Computed values

We ran r2SCAN+SOC on PoCl2 [P4/mmm] (started as P4/mmm) and found that its average DOS within approximately ±0.2 eV of the Fermi level is 0.295 states/eV per atom and its mean magnitude of the group velocity on the Fermi surface is 6.498 10⁵ m/s.
We ran GGA-PBEsol on Mo$_{2}$Ti$_{2}$N$_{3}$ [I4/mmm, tetragonal] and found that its average DOS within approximately ±0.2 eV of the Fermi level is 0.383 states/eV per atom.
When CoMoNb [I4mm, tetragonal] is calculated with r²SCAN, the average DOS within approximately ±0.2 eV of the Fermi level is 0.970 states/eV per atom and the mean magnitude of the group velocity on the Fermi surface is 3.927 10⁵ m/s.
When AuZr [P4/mmm, tetragonal] is calculated with PBEsol+SOC, the average DOS within approximately ±0.2 eV of the Fermi level is 1.059 states/eV per atom and the mean magnitude of the group velocity on the Fermi surface is 5.180 10⁵ m/s.
We ran TM on Lu$_{2}$SiSe [R$\bar{3}$m, rhombohedral] (cell parameters taken from Sc$_{2}$SiSe) and found that its average DOS within approximately ±0.2 eV of the Fermi level is 0.272 states/eV per atom and its mean magnitude of the group velocity on the Fermi surface is 5.094 10⁵ m/s.
We ran HSE12+SOC on MoNbN [P4/nmm, tetragonal] and found that its average DOS within approximately ±0.2 eV of the Fermi level is 0.215 states/eV per atom.
When PdHf$_{2}$Si$_{2}$ [Immm, orthorhombic] is calculated with mBEEF, the average DOS within approximately ±0.2 eV of the Fermi level is 0.492 states/eV per atom.
We ran optB88-vdW on Pd$_{2}$W [Immm, orthorhombic] and found that its average DOS within approximately ±0.2 eV of the Fermi level is 0.611 states/eV per atom, its mean magnitude of the group velocity on the Fermi surface is 4.795 10⁵ m/s, its isotropically averaged Drude plasma energy is 5.348 eV and its direction-averaged ρλ is 9.748 10⁻¹⁶ Ω m².
When IrAl2 [Immm] is calculated with LDA, the average DOS within approximately ±0.2 eV of the Fermi level is 0.185 states/eV per atom and the mean magnitude of the group velocity on the Fermi surface is 7.709 10⁵ m/s.
We ran TM on VSe [P6$_{3}$/mmc, hexagonal] (uniaxial [1$\bar{1}$00] strain of +2.4%) (remark: not the ground state) and found that its average DOS within approximately ±0.2 eV of the Fermi level is 0.446 states/eV per atom, its mean magnitude of the group velocity on the Fermi surface is 3.004 10⁵ m/s, its spin polarization near E$_{F}$ is 15.20 % and its maximum local spin moment is 2.432 μB.
We ran r²SCAN on Sn$_{2}$In$_{3}$ [P$\bar{3}$m1, trigonal] and found that its average DOS within approximately ±0.2 eV of the Fermi level is 0.452 states/eV per atom.
We ran r2SCAN+rVV10 on InGa4N4Sb [R3m] (remark: doubtful) and found that its average DOS within approximately ±0.2 eV of the Fermi level is 0.126 states/eV per atom.
We ran TM on WCo$_{5}$Si$_{4}$ [P4/mmm, tetragonal] and found that its average DOS within approximately ±0.2 eV of the Fermi level is 0.378 states/eV per atom, its spin polarization near E$_{F}$ is 32.07 % and its maximum local spin moment is 0.834 μB.
When Mn2Ti2CSi2 [I4/mmm] is calculated with LDA, the average DOS within approximately ±0.2 eV of the Fermi level is 0.812 states/eV per atom, the spin polarization near E$_{F}$ is -10.46 % and the maximum local spin moment is 0.757 μB.
When Al$_{2}$AgLi [P4/mmm, tetragonal] (cell parameters taken from PdAgAl$_{2}$) is calculated with LDA, the average DOS within approximately ±0.2 eV of the Fermi level is 0.295 states/eV per atom and the mean magnitude of the group velocity on the Fermi surface is 8.911 10⁵ m/s.
We ran r²SCAN on VWTiC$_{3}$ [P3m1, trigonal] (biaxial ε$_{∥}$ = -1%, (10$\bar{1}$0) plane) and found that its average DOS within approximately ±0.2 eV of the Fermi level is 0.452 states/eV per atom, its energy relative to the unstrained structure is 4.212 meV per atom and its average in-plane stress (tensile positive) is -6.922 GPa.
When RhIrFe$_{4}$Si$_{2}$ [P$\bar{4}$m2, tetragonal] is calculated with HSE, the average DOS within approximately ±0.2 eV of the Fermi level is 0.296 states/eV per atom, the spin polarization near E$_{F}$ is 2.81 % and the maximum local spin moment is 3.214 μB.
We ran rVV10 on the (110) surface of Pt$_{2}$YMg [P4/mmm, tetragonal] (9.8 Å thick) and found that its average DOS within approximately ±0.2 eV of the Fermi level is 0.359 states/eV per atom.
When TaHfBa$_{2}$O$_{6}$ [P4/mmm, tetragonal] (biaxial ε$_{∥}$ = -2%, (110) plane) is calculated with r²SCAN, the average DOS within approximately ±0.2 eV of the Fermi level is 0.231 states/eV per atom and the average in-plane stress (tensile positive) is -8.584 GPa.
We ran LDA on Co$_{3}$Ir$_{5}$ [P4/mmm, tetragonal] and found that its average DOS within approximately ±0.2 eV of the Fermi level is 1.304 states/eV per atom, its spin polarization near E$_{F}$ is -4.09 % and its maximum local spin moment is 0.978 μB.
We ran r²SCAN on TiNb$_{3}$CN$_{3}$ [P4mm, tetragonal] and found that its average DOS within approximately ±0.2 eV of the Fermi level is 0.435 states/eV per atom.
When NbPt4 [I4/m] is calculated with HSE, the average DOS within approximately ±0.2 eV of the Fermi level is 0.706 states/eV per atom, the Voigt–Reuss–Hill shear modulus is 94.25 GPa, the isotropic Young's modulus in the Voigt–Reuss–Hill (VRH) scheme is 253.5 GPa, the elastic stiffness c11 is 385.7 GPa, the elastic stiffness c12 is 202.2 GPa and the elastic stiffness c13 is 225.3 GPa.
When the (100) surface of Rh$_{3}$Ir [I4/mmm, tetragonal] (7.6 Å thick) is calculated with HSE, the average DOS within approximately ±0.2 eV of the Fermi level is 1.351 states/eV per atom.
When GeSi$_{8}$C [R3m, rhombohedral] (biaxial ε$_{∥}$ = +0.5%, (10$\bar{1}$0) plane) is calculated with GGA-PBEsol, the average DOS within approximately ±0.2 eV of the Fermi level is 0.092 states/eV per atom, the energy relative to the unstrained structure is 0.575 meV per atom and the average in-plane stress (tensile positive) is 1.010 GPa.
When A15 AuV$_{3}$ [Pm$\bar{3}$n, cubic] (uniaxial [001] strain of +1%) is calculated with SCAN, the average DOS within approximately ±0.2 eV of the Fermi level is 1.539 states/eV per atom.
We ran vdW-DF-C09 on TiV2Ir [F-43m] and found that its average DOS within approximately ±0.2 eV of the Fermi level is 0.722 states/eV per atom and its mean magnitude of the group velocity on the Fermi surface is 3.778 10⁵ m/s.
We ran LAK on CoNi2InSb [P-6m2] and found that its average DOS within approximately ±0.2 eV of the Fermi level is 0.844 states/eV per atom.
We ran GGA-PBEsol on MgHf2Ir [Fm-3m] and found that its average DOS within approximately ±0.2 eV of the Fermi level is 0.891 states/eV per atom, its mean magnitude of the group velocity on the Fermi surface is 2.747 10⁵ m/s, its Voigt–Reuss–Hill shear modulus is 28.77 GPa, its isotropic Young's modulus in the Voigt–Reuss–Hill (VRH) scheme is 81.03 GPa, its elastic stiffness c11 is 191.0 GPa and its elastic stiffness c12 is 125.4 GPa.
When Ni4CuAl3 [P4/mmm] is calculated with LDA, the average DOS within approximately ±0.2 eV of the Fermi level is 0.458 states/eV per atom.
When GaW$_{2}$C [P6$_{3}$/mmc, hexagonal] is calculated with AM05, the average DOS within approximately ±0.2 eV of the Fermi level is 0.520 states/eV per atom.
When PdBa [R$\bar{3}$m, rhombohedral] is calculated with r²SCAN (remark: doubtful), the average DOS within approximately ±0.2 eV of the Fermi level is 0.587 states/eV per atom, the mean magnitude of the group velocity on the Fermi surface is 2.558 10⁵ m/s, the isotropically averaged Drude plasma energy is 1.995 eV and the ħω_p,c is 2.173 eV.
We ran LDA on SrRu2BGe2 [P4/mmm] and found that its average DOS within approximately ±0.2 eV of the Fermi level is 0.367 states/eV per atom.